Formula & Symmetry & Case & Theory & Remark & Result \\
\hline
TaOs3 & Pm-3m & - & vdW-DF3-opt2 & - & DOS near EF (about ±0.2 eV) 1.012 states/eV per atom; mean carrier speed at the Fermi energy 4.890 10⁵ m/s \\
WTa & #67 & - & HSE & - & DOS near EF (about ±0.2 eV) 0.586 states/eV per atom; mean carrier speed at the Fermi energy 6.479 10⁵ m/s \\
HgKRbSb & #186 & - & LAK & - & DOS near EF (about ±0.2 eV) 0.610 states/eV per atom \\
Hf3Te2 & #139 & (001) in-plane biaxial strain of +2.4%, no out-of-plane cell relaxation & TASK & - & DOS near EF (about ±0.2 eV) 0.399 states/eV per atom \\
SrCaPd2Ga2 & P-3m1 & - & GGA-PBEsol & - & DOS near EF (about ±0.2 eV) 0.601 states/eV per atom \\
VSn2Se6 & R-3 & - & r²SCAN & not the ground state; doubtful & DOS near EF (about ±0.2 eV) 0.434 states/eV per atom \\
GaNbTiC & #187 & - & HSEsol & - & DOS near EF (about ±0.2 eV) 0.236 states/eV per atom \\
AuCuV6 & #200 & - & HSE & doubtful & DOS near EF (about ±0.2 eV) 0.520 states/eV per atom \\